First-principles data

Task: estimate the DD-RSH-CAM result for a W substitutional on Ta in rhombohedral Ba2BiTaO6 (1 in 4).
Answer: calculated HOMO-LUMO energy gap ΔEHL 2.158 eV, net μ_spin per cell 1 Bohr magnetons and largest on-site spin moment 0.770 Bohr magnetons

Q: What does DFT-r2SCAN give for a Ge substitutional on As (next to 2 Al and 2 Ga) in Ga3AlAs2Sb2 (No. 38) (25% Ge)?
A: The calculated HOMO-LUMO energy gap ΔEHL is 0.000 eV.